Calculations on Sr$_3$YIrO$_6$ (R$\bar{3}$c, no. 167) with DFT-r2SCAN yield a hull distance of 0.0 meV atom⁻¹, an atomisation energy per atom of 5.82 eV atom⁻¹, a mass density of 6.76 g/cc and an energy of formation including the spin-orbit interaction of -2.763 eV atom⁻¹. Calculations on Ba$_2$HoUO$_6$ (I4/m, no. 87) with r2SCAN+U (remark: 4f levels left out) yield a hull distance of 0.0 meV atom⁻¹, a mass density of 7.84 g/cc and a net non-4f magnetic moment of 0.00 μB per formula unit. With r2SCAN+rVV10, we obtain for ZrSe$_2$Br$_2$ (C2/m, no. 12) a hull distance of 0.0 meV atom⁻¹, an atomisation energy per atom of 4.17 eV atom⁻¹ and a mass density of 4.94 g/cc. Calculations on Ho$_2$Cu(SO$_4$)$_2$(TeO$_3$)$_2$ (P$\bar{1}$, no. 2) with DFT-r2SCAN (remark: 4f levels left out) yield a hull distance of 0.0 meV atom⁻¹, a mass density of 5.62 g/cc, a net non-4f magnetic moment of 0.00 μB per formula unit and an energy of formation including the spin-orbit interaction of -1.991 eV atom⁻¹. With r2SCAN+rVV10, we obtain for Ra3Zr2S7 (I4/mmm) a hull distance of 0.0 meV atom⁻¹, an atomisation energy per atom of 5.39 eV atom⁻¹, a mass density of 5.47 g/cc and an energy of formation including the spin-orbit interaction of -2.179 eV atom⁻¹. Calculations on AgSbO3 (C2/m) with DFT-r2SCAN yield a hull distance of 10 meV atom⁻¹, an atomisation energy per atom of 3.93 eV atom⁻¹, a mass density of 6.52 g/cc and an energy of formation including the spin-orbit interaction of -1.131 eV atom⁻¹. With DFT-r2SCAN, we obtain for PaVO$_4$ (Cmmm, no. 65) a hull distance of 130 meV atom⁻¹, an atomisation energy per atom of 6.98 eV atom⁻¹, a mass density of 7.46 g/cc and an energy of formation including the spin-orbit interaction of -3.259 eV atom⁻¹. Calculations on CsScV$_2$S$_7$ (C2, no. 5) with r2SCAN+rVV10 yield a hull distance of 67 meV atom⁻¹, an atomisation energy per atom of 4.59 eV atom⁻¹ and a mass density of 2.93 g/cc. Calculations on K$_2$TlNpS$_4$ (P2/m, no. 10) with r2SCAN+rVV10 yield a hull distance of 76 meV atom⁻¹, an atomisation energy per atom of 4.02 eV atom⁻¹, a mass density of 4.91 g/cc and an energy of formation including the spin-orbit interaction of -1.330 eV atom⁻¹. With r2SCAN+U+rVV10, we obtain for Mn2PdI6 (P-31m) a hull distance of 39 meV atom⁻¹, a mass density of 5.48 g/cc and an energy of formation including the spin-orbit interaction of -0.600 eV atom⁻¹. Calculations on C$_4$H$_3$Br$_3$N$_2$ (P$\bar{1}$, no. 2) with r2SCAN+rVV10 yield a hull distance of 306 meV atom⁻¹, an atomisation energy per atom of 4.26 eV atom⁻¹ and a mass density of 2.88 g/cc. Calculations on C16H28N6O18P4Zn2 (P-1) with r2SCAN+rVV10 yield a hull distance of 198 meV atom⁻¹, an atomisation energy per atom of 4.65 eV atom⁻¹ and a mass density of 2.07 g/cc. With r2SCAN+rVV10, we obtain for BaMgCdAs$_2$ (P3m1, no. 156) a hull distance of 0.0 meV atom⁻¹, an atomisation energy per atom of 3.28 eV atom⁻¹ and a mass density of 5.23 g/cc. Calculations on Ba$_2$Mg$_3$H$_{10}$ (C2/m, no. 12) with DFT-r2SCAN yield a hull distance of 0.0 meV atom⁻¹, an atomisation energy per atom of 2.64 eV atom⁻¹ and a mass density of 3.12 g/cc. With DFT-r2SCAN, we obtain for Rb$_2$CrF$_8$ (C2/m, no. 12) a hull distance of 41 meV atom⁻¹, an atomisation energy per atom of 3.57 eV atom⁻¹ and a mass density of 2.93 g/cc. With r2SCAN+rVV10, we obtain for KNaTaCl$_6$ (P$\bar{3}$1c, no. 163) a hull distance of 68 meV atom⁻¹, an atomisation energy per atom of 3.89 eV atom⁻¹, a mass density of 2.96 g/cc and an energy of formation including the spin-orbit interaction of -1.860 eV atom⁻¹.